Simulation summary

We ran DFT-HSE06 on orthorhombic Li4O4Ti (Cmcm, no. 63) and found that its net moment is 0.00 μB/formula unit. We ran DFT-r2SCAN on Y4MgNi4 (Immm) and found that its net moment is 0.00 μB/formula unit. When tetragonal AsNdRh (I4_1md, no. 109) is calculated with DFT-r2SCAN (remark: 4f moments left out), the net moment is 0.00 μB/formula unit. We ran r2SCAN+rVV10 on hexagonal Ge2Sr (P6_3mc, no. 186) and found that its net moment is 0.00 μB/formula unit. When ZrAs (Fm-3m) is calculated with DFT-r2SCAN, the net moment is 0.00 μB/formula unit. We ran r2SCAN+rVV10 on triclinic CdF7PmSr (P-1, no. 2) (remark: 4f moments left out) and found that its net moment is 0.00 μB/formula unit. We ran DFT-r2SCAN on rhombohedral F6HfTl2 (R3m, no. 160) and found that its net moment is 0.00 μB/formula unit. We ran DFT-r2SCAN on MgZn2N2 (Ibca) and found that its net moment is 0.00 μB/formula unit. We ran r2SCAN+rVV10 on C14 Os2Y (P6_3/mmc, no. 194) and found that its net moment is 0.00 μB/formula unit. We ran DFT-r2SCAN on trigonal CaEu3O8Si2 (P-3m1, no. 164) and found that its net moment is 21.0 μB/formula unit. When K4AgTeS2 (C2) is calculated with DFT-r2SCAN, the net moment is 0.00 μB/formula unit. We ran DFT-r2SCAN on tetragonal Cd3Mn2Zr (P4/mmm, no. 123) and found that its net moment is 0.00 μB/formula unit.